First-principles data

Compound & Symmetry & Theory & Remark & Result \\
\hline
Ti4GeC2Se & P-6m2 & r2SCAN meta-GGA & - & energy above the hull (EAH) 23 meV per atom; E$_{coh}$ per atom 6.08 eV per atom; density of states at the Fermi level 0.40 per eV per atom; band-structure Sommerfeld coefficient γ$_{band}$ 7.60 mJ/(mol K²); volumetric mass density 5.69 g/cm3 \\
Cs$_{15}$AgPd$_8$I$_{16}$Cl$_{32}$ & Cm, No. 8 & r2SCAN, harmonic & - & r2SCAN zero-point vibrational energy 21.2 meV per atom; r2SCAN vibrational entropy at 298 K 3456 J/(mol K) \\
YbGa$_2$ & P6$_3$/mmc, No. 194 & r2SCAN, harmonic, at constant volume & - & C$_V$(298 K) from r2SCAN harmonic phonons 72.3 J/(mol K) \\
Zr$_7$Rh$_2$Pt$_2$ & Imm2, No. 44 & r2SCAN meta-GGA & - & energy above the hull (EAH) 77 meV per atom; E$_{coh}$ per atom 6.34 eV per atom; density of states at the Fermi level 0.89 per eV per atom; band-structure Sommerfeld coefficient γ$_{band}$ 23.1 mJ/(mol K²); volumetric mass density 9.04 g/cm3; formation enthalpy with spin-orbit coupling -0.693 eV per atom \\
Ni$_2$Rh$_7$ & P$\bar{3}$1m, No. 162 & r2SCAN meta-GGA & - & energy above the hull (EAH) 37 meV per atom; E$_{coh}$ per atom 5.23 eV per atom; density of states at the Fermi level 1.21 per eV per atom; band-structure Sommerfeld coefficient γ$_{band}$ 25.56 mJ/(mol K²); volumetric mass density 11.71 g/cm3 \\
RbPt$_2$S$_3$ & R$\bar{3}$m, No. 166 & r2SCAN meta-GGA & - & vibrational entropy at 50 K 34.2 J/(mol K); vibrational entropy at 100 K 78.0 J/(mol K); vibrational entropy at 200 K 148.8 J/(mol K); vibrational entropy at 298 K 200.4 J/(mol K); vibrational entropy at 600 K 299.4 J/(mol K); vibrational entropy at 1000 K 374.4 J/(mol K) \\
Ir3Ni2 & R-3m & PBEsol+DMFT & - & Sommerfeld parameter γ 20.885 mJ/(mol K²) \\
CoRh2Pt & P4/mmm & r2SCAN meta-GGA & - & energy above the hull (EAH) 5 meV per atom; E$_{coh}$ per atom 5.39 eV per atom; density of states at the Fermi level 0.81 per eV per atom; band-structure Sommerfeld coefficient γ$_{band}$ 7.64 mJ/(mol K²); volumetric mass density 13.96 g/cm3; formation enthalpy with spin-orbit coupling -0.062 eV per atom \\
Rh$_2$In$_3$ & P$\bar{3}$m1, No. 164 & PBEsol+DMFT & - & Sommerfeld parameter γ 8.255 mJ/(mol K²) \\
YCuO$_3$ & Pbcm, No. 57 & r2SCAN meta-GGA & - & vibrational entropy at 50 K 4.0 J/(mol K); vibrational entropy at 100 K 20.0 J/(mol K); vibrational entropy at 200 K 58.5 J/(mol K); vibrational entropy at 298 K 93.0 J/(mol K); vibrational entropy at 600 K 167.5 J/(mol K); vibrational entropy at 1000 K 228.5 J/(mol K) \\
Sr$_2$PdAgN & P4/mmm, No. 123 & PBEsol+DMFT & - & Sommerfeld parameter γ 2.940 mJ/(mol K²) \\
AgBeCdInPo$_4$ & I$\bar{4}$, No. 82 & r2SCAN, harmonic & - & ratio of the upper to the lower edge of the first phononic band gap (r2SCAN, 1 if gapless) 1.08; r2SCAN zero-point vibrational energy 21.9 meV per atom; r2SCAN vibrational entropy at 298 K 381.6 J/(mol K) \\
Hf$_5$CuSn$_3$ & P6$_3$/mcm, No. 193 & r2SCAN meta-GGA & - & energy above the hull (EAH) 0.0 meV per atom; E$_{coh}$ per atom 5.47 eV per atom; density of states at the Fermi level 0.76 per eV per atom; band-structure Sommerfeld coefficient γ$_{band}$ 16.02 mJ/(mol K²); volumetric mass density 11.89 g/cm3; formation enthalpy with spin-orbit coupling -0.423 eV per atom \\
Bi3InS6 & P21/m & r2SCAN+rVV10, harmonic, at constant volume & - & C$_V$(298 K) from r2SCAN harmonic phonons 234 J/(mol K) \\
Ca4Ir2Zn3 & C2/m & r2SCAN meta-GGA & - & energy above the hull (EAH) 50 meV per atom; E$_{coh}$ per atom 3.38 eV per atom; density of states at the Fermi level 0.45 per eV per atom; band-structure Sommerfeld coefficient γ$_{band}$ 9.54 mJ/(mol K²); volumetric mass density 5.87 g/cm3; formation enthalpy with spin-orbit coupling -0.367 eV per atom \\
Sc$_4$Pd$_3$In & R$\bar{3}$m, No. 166 & PBEsol+DMFT & - & Sommerfeld parameter γ 10.520 mJ/(mol K²) \\
SrBi$_2$NiSe$_5$ & P2$_1$/m, No. 11 & PET-OMat, harmonic, on a structure that the potential relaxed and DFT didn't & - & upper-to-lower edge frequency ratio of the lowest phonon band gap (machine-learning potential, 1 if no gap) 1; ZPE (MLIP) 20.7 meV per atom; S$_{vib}$ (298 K, MLIP) 397.8 J/(mol K) \\
MoZrSeTe$_3$ & P3m1, No. 156 & PBEsol+DMFT & - & Sommerfeld parameter γ 2.526 mJ/(mol K²) \\
Mn2FeWO6 & P1 & r2SCAN+U & - & isochoric heat capacity C$_V$ at T = 50 K 33 J/(mol K); isochoric heat capacity C$_V$ at T = 100 K 88 J/(mol K); isochoric heat capacity C$_V$ at T = 200 K 161 J/(mol K); isochoric heat capacity C$_V$ at T = 298 K 197 J/(mol K); isochoric heat capacity C$_V$ at T = 600 K 233 J/(mol K); isochoric heat capacity C$_V$ at T = 1000 K 243 J/(mol K) \\
Sc$_6$GaS$_5$ & C2/m, No. 12 & r2SCAN meta-GGA & - & energy above the hull (EAH) 18 meV per atom; E$_{coh}$ per atom 5.35 eV per atom; density of states at the Fermi level 0.40 per eV per atom; band-structure Sommerfeld coefficient γ$_{band}$ 11.3 mJ/(mol K²); volumetric mass density 3.78 g/cm3 \\
Ba$_2$SiN$_2$ & Cmce, No. 64 & r2SCAN meta-GGA & - & energy above the hull (EAH) 201 meV per atom; E$_{coh}$ per atom 4.56 eV per atom; density of states at the Fermi level 0.09 per eV per atom; band-structure Sommerfeld coefficient γ$_{band}$ 1.00 mJ/(mol K²); volumetric mass density 5.05 g/cm3 \\
La$_5$InSi$_2$ & I4/mcm, No. 140 & r2SCAN meta-GGA & - & energy above the hull (EAH) 0.0 meV per atom; E$_{coh}$ per atom 4.56 eV per atom; density of states at the Fermi level 0.84 per eV per atom; band-structure Sommerfeld coefficient γ$_{band}$ 15.92 mJ/(mol K²); volumetric mass density 5.87 g/cm3 \\
amorphous Ti58Mo24Si12W6 & - & r2SCAN meta-GGA & a learned potential made the glass & density of states at the Fermi level 0.93 per eV per atom; noninteracting Sommerfeld coefficient 2.6 ×10⁻⁴ k_B/K per atom \\
CrFe2Ru & I4/mmm & PBEsol+DMFT & - & Sommerfeld parameter γ 21.224 mJ/(mol K²) \\
Hf$_2$NbN$_2$ & R$\bar{3}$m, No. 166 & PBEsol+DMFT & - & Sommerfeld parameter γ 4.715 mJ/(mol K²) \\
Ca$_2$PCl & R$\bar{3}$m, No. 166 & DFT (PBEsol) & - & C$_p$ at 300 K 96.52 J/(mol K); entropy (298.15 K) 129.52 J/(mol K); polarization-averaged long-wavelength refractive index 2.397 \\
SrYTe$_2$ & P4/mmm, No. 123 & r2SCAN+rVV10 & - & energy above the hull (EAH) 88 meV per atom; E$_{coh}$ per atom 4.54 eV per atom; density of states at the Fermi level 0.36 per eV per atom; band-structure Sommerfeld coefficient γ$_{band}$ 3.36 mJ/(mol K²); volumetric mass density 5.56 g/cm3; formation enthalpy with spin-orbit coupling -1.712 eV per atom \\
NaInSe$_2$ & R$\bar{3}$m, No. 166 & r2SCAN meta-GGA & - & vibrational entropy at 50 K 20.0 J/(mol K); vibrational entropy at 100 K 60.8 J/(mol K); vibrational entropy at 200 K 120.0 J/(mol K); vibrational entropy at 298 K 158.0 J/(mol K); vibrational entropy at 600 K 226.4 J/(mol K); vibrational entropy at 1000 K 277.2 J/(mol K) \\
La2Rh3IrP4 & P-4m2 & r2SCAN meta-GGA & - & energy above the hull (EAH) 25 meV per atom; E$_{coh}$ per atom 5.68 eV per atom; density of states at the Fermi level 0.49 per eV per atom; band-structure Sommerfeld coefficient γ$_{band}$ 11.5 mJ/(mol K²); volumetric mass density 8.86 g/cm3; formation enthalpy with spin-orbit coupling -1.195 eV per atom \\
Ag$_5$Au$_4$Ge & P4/mmm, No. 123 & r2SCAN meta-GGA & - & energy above the hull (EAH) 64 meV per atom; E$_{coh}$ per atom 3.19 eV per atom; density of states at the Fermi level 0.26 per eV per atom; band-structure Sommerfeld coefficient γ$_{band}$ 6.2 mJ/(mol K²); volumetric mass density 13.31 g/cm3; formation enthalpy with spin-orbit coupling -0.001 eV per atom \\
ordered In$_{0.75}$Ga$_{0.25}$P & P$\bar{4}$3m, No. 215 & r2SCAN meta-GGA & - & isochoric heat capacity C$_V$ at T = 50 K 13.2 J/(mol K); isochoric heat capacity C$_V$ at T = 100 K 25.6 J/(mol K); isochoric heat capacity C$_V$ at T = 200 K 39.8 J/(mol K); isochoric heat capacity C$_V$ at T = 298 K 44.8 J/(mol K); isochoric heat capacity C$_V$ at T = 600 K 48.6 J/(mol K); isochoric heat capacity C$_V$ at T = 1000 K 49.4 J/(mol K) \\
Ca$_3$Cu$_2$Zn & P4/mmm, No. 123 & r2SCAN meta-GGA & - & energy above the hull (EAH) 96 meV per atom; E$_{coh}$ per atom 2.64 eV per atom; density of states at the Fermi level 0.80 per eV per atom; band-structure Sommerfeld coefficient γ$_{band}$ 11.40 mJ/(mol K²); volumetric mass density 3.79 g/cm3 \\